First-principles data

1. AgCrO₂ in P2/c, monoclinic, at T = 600 K: r2SCAN+U frequency below which heat is carried in 100 nm grains (50%) 160 cm-1, frequency below which heat is carried in 100 nm grains (90%) 331 cm-1
2. CaMn₂As₂ in P-3m1, trigonal, at T = 600 K: r2SCAN frequency below which heat is carried in 100 nm grains (50%) 78 cm-1, frequency below which heat is carried in 100 nm grains (90%) 153 cm-1
3. BiNi₂BP₂O₁₀ in P2₁/m, monoclinic, at T = 300 K: r2SCAN+U frequency below which heat is carried in 100 nm grains (50%) 66 cm-1, frequency below which heat is carried in 100 nm grains (90%) 268 cm-1
4. Mn₂PtSe₆ in C2/m, monoclinic, at T = 600 K: r2SCAN+rVV10 frequency below which heat is carried in 100 nm grains (50%) 61 cm-1, frequency below which heat is carried in 100 nm grains (90%) 110 cm-1
5. 6H-TlNiF₃, at T = 300 K: r2SCAN+U frequency below which heat is carried in 100 nm grains (50%) 43 cm-1, frequency below which heat is carried in 100 nm grains (90%) 239 cm-1
6. Bi₂MnTe₄ in R-3m, rhombohedral, at T = 300 K: r2SCAN+rVV10 frequency below which heat is carried in 100 nm grains (50%) 38 cm-1, frequency below which heat is carried in 100 nm grains (90%) 91 cm-1
7. Ba₃Sc₂O₅Se in P4/mmm, tetragonal, at T = 300 K: r2SCAN frequency below which heat is carried in 100 nm grains (50%) 101 cm-1, frequency below which heat is carried in 100 nm grains (90%) 344 cm-1
8. ordered HfSe₁.₅S₀.₅ in P-3m1, trigonal, at T = 600 K: r2SCAN+rVV10 frequency below which heat is carried in 100 nm grains (50%) 45 cm-1, frequency below which heat is carried in 100 nm grains (90%) 103 cm-1
9. NiCO₃ in R-3c, rhombohedral, at T = 300 K: r2SCAN+U frequency below which heat is carried in 100 nm grains (50%) 139 cm-1, frequency below which heat is carried in 100 nm grains (90%) 265 cm-1
10. BaZrN2 in P4/nmm, at 300 K: r2SCAN frequency below which heat is carried in 100 nm grains (50%) 115 cm-1, frequency below which heat is carried in 100 nm grains (90%) 476 cm-1
11. MnSc₂VO₆ in P1, triclinic, at T = 300 K: r2SCAN+U frequency below which heat is carried in 100 nm grains (50%) 97 cm-1, frequency below which heat is carried in 100 nm grains (90%) 221 cm-1
12. K₂CuNbSe₄ in Fddd, orthorhombic, at T = 300 K: r2SCAN+rVV10 frequency below which heat is carried in 100 nm grains (50%) 39 cm-1, frequency below which heat is carried in 100 nm grains (90%) 119 cm-1
13. CuAlTeS in Cc, monoclinic, at T = 600 K: r2SCAN frequency below which heat is carried in 100 nm grains (50%) 42 cm-1, frequency below which heat is carried in 100 nm grains (90%) 82 cm-1
14. Na3RuO4 in C2/m, at 300 K: r2SCAN frequency below which heat is carried in 100 nm grains (50%) 71 cm-1, frequency below which heat is carried in 100 nm grains (90%) 250 cm-1
15. DyAsSe in Pnma, orthorhombic, at T = 600 K: r2SCAN frequency below which heat is carried in 100 nm grains (50%) 81 cm-1, frequency below which heat is carried in 100 nm grains (90%) 147 cm-1
16. Ag2CuTaTe4 in P-42m, at 600 K: r2SCAN+rVV10 frequency below which heat is carried in 100 nm grains (50%) 25 cm-1, frequency below which heat is carried in 100 nm grains (90%) 49 cm-1
17. NiAu₂F₈ in P2₁/c, monoclinic, at T = 600 K: r2SCAN+U frequency below which heat is carried in 100 nm grains (50%) 39 cm-1, frequency below which heat is carried in 100 nm grains (90%) 159 cm-1